Computed values

Crystal & Symmetry & Functional & Total (electronic + ionic) dielectric constant \\
\hline
orthorhombic strontium aluminum oxide Sr₂Al₂O₅ & Ima2 & r²SCAN & 14.6 \\
LaLiO2 & R-3m & r²SCAN & 14.3 \\